ScHfIrCo intermetallic [F4̄3m], (110) plane strained biaxially by +2% / GGA-PBEsol / density 12.15 g/cc / average distance from each atom to its closest neighbor 2.723 Å / shortest bond length from Co to its first coordination sphere 2.719 Å / longest Co bond length in the first coordination shell 2.805 Å / (110) out-of-plane strain -2.000 %
film of NdHg (100) on Mg₃P₂ (100) / r2SCAN+rVV10 (remark: this method failed a lab check: work of separation) / interface separation energy 1.94 J/m2
L21 TaCo₂Al, (001) plane strained biaxially by -1.5% / EAM (force field) / energy difference ΔE with respect to the unstrained lattice -1.163 meV atom⁻¹ / mean biaxial stress (tension positive) 1.199 GPa
amorphous As–Se–S (36 at.% As, 31 at.% Se and 33 at.% S) / r2SCAN+rVV10 (remark: a learned potential made the glass) / density 3.725 g/cc / elastic modulus (E) 14.559 GPa / mean coordination number 2.363 / bond length (mean) 2.342 Å / energy of formation ΔE_f -0.040 eV atom⁻¹